{"compound": "ordered SrIn₁.₅Al₀.₅", "space_group": "P3m1", "method": "r²SCAN", "volume-normalised absorption cross-section of a small spherical particle in water over 400–700 nm [μm²/μm³]": 12, "volume-normalised absorption cross-section of a small spherical particle in water over 700–1350 nm [μm²/μm³]": 1.5}
{"compound": "KTaO₃/Ba₀.₅Pb₀.₅TiO₃ interface, (001) orientation, at the in-plane lattice constant of SrTiO₃", "method": "a dielectric-dependent hybrid + spin-orbit coupling", "barrier height for holes going from the first layer to the second layer [eV]": -1.270, "calculated band gap Eg of the first layer [eV]": 3.854, "calculated band gap Eg of the second layer [eV]": 2.465}
{"compound": "ZnO (0001)–VCoSi interface", "method": "r²SCAN", "interfacial energy per unit area (γ_int) [J/m²]": 0.57}
{"compound": "Ti₄NbZn", "space_group": "C2/m", "method": "r²SCAN", "magnetic moment per atom [μB/atom]": 0.0}
{"compound": "Sr₂Nb₂O₇ (strontium pyroniobate)", "space_group": "Cmcm", "system": "electron carriers", "method": "r²SCAN + spin-orbit coupling", "maximum power factor per unit relaxation time (PF/τ) at 300 K [×10¹⁰ W/(m K² s)]": 4.0, "maximum power factor per unit relaxation time (PF/τ) at 600 K [×10¹⁰ W/(m K² s)]": 9.6, "maximum power factor per unit relaxation time (PF/τ) at 900 K [×10¹⁰ W/(m K² s)]": 20}
{"compound": "Ta₂Ru₅Co", "space_group": "P4/mmm", "method": "r²SCAN", "volume [Å³ per atom]": 14}
{"compound": "ordered AlP₀.₄Sb₀.₆", "space_group": "C2", "method": "r²SCAN", "remark": "doubtful", "me* [m_0]": 0.33}
{"compound": "Mg₂ZnSe₂S", "space_group": "Cmc2₁", "system": "Se_S center, in the growth that favours it most", "method": "r²SCAN with HSE06 band edges", "remark": "Its formation energy is below zero at every Fermi level, so either the crystal takes up this defect in bulk, or a competing phase that would limit it isn't listed", "formation energy E_f of the defect with charge +1 for a Fermi level at the top of the valence band [eV]": -0.14, "formation energy E_f of the defect with charge 0 for a Fermi level at the top of the valence band [eV]": -0.11}
{"compound": "C₁₄H₁₄Cl₂N₄Pb", "space_group": "P2/c", "method": "r²SCAN", "r2SCAN Eg w/o SOC [eV]": 2.06}
{"compound": "NiPdSi", "space_group": "P6̄2m", "method": "r²SCAN", "intensity reflection coefficient at 450 nm [%]": 51, "intensity reflection coefficient at 550 nm [%]": 47, "intensity reflection coefficient at 633 nm [%]": 55, "intensity reflection coefficient at 650 nm [%]": 57}
{"compound": "Ge₃Si₄C₃", "space_group": "R3m", "system": "+4.5% uniaxial strain along [11-20]", "method": "r²SCAN", "volume [Å³ per atom]": 15}
{"compound": "RhNb₄S₈", "space_group": "P6₃/mmc", "method": "r²SCAN", "colour parameter L*": 65, "color coordinate a*": 1, "CIELAB b* (+ yellow, − blue)": -6, "CIELAB chroma": 6}
{"compound": "MgTi2(PO4)3", "space_group": "R-3c", "system": "(10-14) surface, ending in O over TiO, from the bulk band edges", "method": "HSE06", "E_vac − E_VBM [eV]": 5.1}
{"compound": "IrPTe", "space_group": "P21/c", "system": "at 600 K", "method": "r²SCAN", "median mean free path (MFP) of heat-conducting phonons [nm]": 64, "κ-weighted median phonon speed [km s⁻¹]": 2.4, "median phonon scattering time for heat-carrying modes [ps]": 28}
{"compound": "Sr₂IrCu", "space_group": "R3m", "method": "r²SCAN+rVV10", "average interband ε₂ between 800 and 2500 nm": 29}
{"compound": "CsAgO₂", "space_group": "Pmmm", "method": "N12", "remark": "doubtful", "directional harmonic mean hole mass ⟨1/mh*⟩⁻¹ [m_0]": 2.084}